{"compound": "CaCu4As2", "space_group": "P42/mnm", "method": "DFT-r2SCAN", "average QTAIM charge of Ca [e]": 1.40, "average QTAIM charge of Cu [e]": 0.12, "average QTAIM charge of As [e]": -0.93}
{"compound": "orthorhombic CeNp₃O₈ (cerium neptunium oxide)", "space_group": "No. 65", "method": "r2SCAN+U", "average QTAIM charge of Ce [e]": 2.42, "average QTAIM charge of Np [e]": 2.57, "average QTAIM charge of O [e]": -1.27}